Simulation summary

We ran r²SCAN on NbNiSr2O6 in P4/m, #83 and found that its unit cell volume is 120.8 Å³, its number of atoms in the cell is 10 and its volume per atom is 12.08 Å³. We ran r²SCAN+rVV10 on Sc2SrSb in Cmcm, #63 and found that its unit cell volume (Z = 4) is 462.4 Å³ and its volume per atom is 28.90 Å³.